DFT results

* glassy 58.7In₂O₃–41.3SiO₂ (mol%): r2SCAN+rVV10 (remark: a learned potential made the glass) vibrational entropy at 300 K 2.42 k_B per atom, zero-point energy 72.8 meV/atom
* glassy 50.8Ta₂O₅–41.3ZrO₂–7.9Al₂O₃ (mol%): r2SCAN+rVV10 (remark: a learned potential made the glass) vibrational entropy at 300 K 2.35 k_B per atom, zero-point energy 72.6 meV/atom
* amorphous In51Zn49 oxide: r2SCAN+rVV10 (remark: a learned potential made the glass) vibrational entropy at 300 K 2.80 k_B per atom, zero-point energy 58.1 meV/atom
* glassy 71.6In₂O₃–11.9Al₂O₃–16.5SiO₂ (mol%): r2SCAN+rVV10 (remark: a learned potential made the glass) vibrational entropy at 300 K 2.48 k_B per atom, zero-point energy 68.3 meV/atom
* glassy 77HfO₂-23TiO₂ (mol%): r2SCAN+rVV10 (remark: a learned potential made the glass) vibrational entropy at 300 K 2.35 k_B per atom, zero-point energy 69.4 meV/atom
* glassy Si₀.₉₄Zr₀.₀₆O₁.₂₆₃N₀.₄₉₁: r2SCAN+rVV10 (remark: a learned potential made the glass) vibrational entropy at 300 K 1.54 k_B per atom, zero-point energy 105 meV/atom
* glassy 50Ta₂O₅–50Y₂O₃ (mol%): r2SCAN+rVV10 (remark: a learned potential made the glass) vibrational entropy at 300 K 2.49 k_B per atom, zero-point energy 67.1 meV/atom
* amorphous Ta54Lu35Al11 oxide: r2SCAN+rVV10 (remark: a learned potential made the glass) vibrational entropy at 300 K 2.48 k_B per atom, zero-point energy 70.0 meV/atom
* amorphous La50Nb19Hf17Bi14 oxide: r2SCAN+rVV10 (remark: a learned potential made the glass) vibrational entropy at 300 K 2.92 k_B per atom, zero-point energy 57.4 meV/atom
* glassy 70SnO₂-30SiO₂ (mol%): r2SCAN+rVV10 (remark: a learned potential made the glass) vibrational entropy at 300 K 2.19 k_B per atom, zero-point energy 79.2 meV/atom
* melt-quenched amorphous Ti₃₉Zr₃₂W₂₉: DFT (r2SCAN) (remark: a learned potential made the glass; some cells are partly ordered) vibrational entropy at 300 K 4.38 k_B per atom, zero-point energy 28.3 meV/atom
* amorphous Ge50Se30Te20: r2SCAN+rVV10 (remark: a learned potential made the glass) vibrational entropy at 300 K 5.05 k_B per atom, zero-point energy 24.6 meV/atom
* glassy 78ZrO₂–22Y₂O₃ (mol%): r2SCAN+rVV10 (remark: a learned potential made the glass) vibrational entropy at 300 K 2.36 k_B per atom, zero-point energy 65.1 meV/atom
* glassy B₄₅N₂₉H₂₆ (2.031 g/cm3): r2SCAN+rVV10 (remark: a learned potential made the glass) vibrational entropy at 300 K 0.763 k_B per atom, zero-point energy 179 meV/atom
* glassy 74.2ZrO₂–12.4Al₂O₃–13.5TiO₂ (mol%): r2SCAN+rVV10 (remark: a learned potential made the glass) vibrational entropy at 300 K 2.07 k_B per atom, zero-point energy 73.6 meV/atom
* glassy Si₀.₆Al₀.₃₂Zr₀.₀₈O₀.₇₁₈N₀.₇₄₈: r2SCAN+rVV10 (remark: a learned potential made the glass) vibrational entropy at 300 K 1.47 k_B per atom, zero-point energy 101 meV/atom
* glassy 61ZnO-39SnO₂ (mol%): r2SCAN+rVV10 (remark: a learned potential made the glass) vibrational entropy at 300 K 2.62 k_B per atom, zero-point energy 62.6 meV/atom
* glassy 85TiO₂–10BaO–5ZrO₂ (mol%): r2SCAN+rVV10 (remark: a learned potential made the glass) vibrational entropy at 300 K 2.19 k_B per atom, zero-point energy 72.3 meV/atom
* glassy Ge₆Se₆₀Te₃₄: r2SCAN+rVV10 (remark: a learned potential made the glass) vibrational entropy at 300 K 5.59 k_B per atom, zero-point energy 21.8 meV/atom
* melt-quenched amorphous Co₄₇Fe₃₀P₂₃: DFT (r2SCAN) (remark: a learned potential made the glass) vibrational entropy at 300 K 3.36 k_B per atom, zero-point energy 41.0 meV/atom
* glassy Ge₁₃Se₅₇S₃₀: r2SCAN+rVV10 (remark: a learned potential made the glass) vibrational entropy at 300 K 4.69 k_B per atom, zero-point energy 31.9 meV/atom
* amorphous Hf58Sr29Al7Zr6 oxide: r2SCAN+rVV10 (remark: a learned potential made the glass) vibrational entropy at 300 K 2.62 k_B per atom, zero-point energy 63.9 meV/atom
* amorphous La64Ti36 oxide: r2SCAN+rVV10 (remark: a learned potential made the glass) vibrational entropy at 300 K 2.77 k_B per atom, zero-point energy 59.5 meV/atom
* glassy 81.7HfO₂–14.8Nb₂O₅–3.6Bi₂O₃ (mol%): r2SCAN+rVV10 (remark: a learned potential made the glass) vibrational entropy at 300 K 2.45 k_B per atom, zero-point energy 68.0 meV/atom
* glassy Si₅₇H₂₆N₁₇ (2.455 g/cm3): r2SCAN+rVV10 (remark: a learned potential made the glass) vibrational entropy at 300 K 1.61 k_B per atom, zero-point energy 117 meV/atom
* amorphous Ta63Si24Ti13 oxide: r2SCAN+rVV10 (remark: a learned potential made the glass) vibrational entropy at 300 K 2.24 k_B per atom, zero-point energy 79.4 meV/atom
* glassy 36.1Nb₂O₅–36.7BaO–27.2SiO₂ (mol%): r2SCAN+rVV10 (remark: a learned potential made the glass) vibrational entropy at 300 K 2.56 k_B per atom, zero-point energy 72.9 meV/atom
* glassy 75In₂O₃-25Ga₂O₃ (mol%): r2SCAN+rVV10 (remark: a learned potential made the glass) vibrational entropy at 300 K 2.63 k_B per atom, zero-point energy 62.3 meV/atom
* glassy 57SnO₂–27ZnO–16MgO (mol%): r2SCAN+rVV10 (remark: a learned potential made the glass) vibrational entropy at 300 K 2.42 k_B per atom, zero-point energy 66.6 meV/atom
* glassy 34.3GeO₂–14.3Ga₂O₃–28.6SnO₂–22.9WO₃ (mol%): r2SCAN+rVV10 (remark: a learned potential made the glass) vibrational entropy at 300 K 2.38 k_B per atom, zero-point energy 74.3 meV/atom
* glassy Si₀.₈B₀.₂O₀.₇₀₆N₀.₇₉₆: r2SCAN+rVV10 (remark: a learned potential made the glass; the cells have voids) vibrational entropy at 300 K 1.34 k_B per atom, zero-point energy 114 meV/atom
* glassy 51HfO₂-35TiO₂-14ZrO₂ (mol%): r2SCAN+rVV10 (remark: a learned potential made the glass) vibrational entropy at 300 K 2.29 k_B per atom, zero-point energy 70.5 meV/atom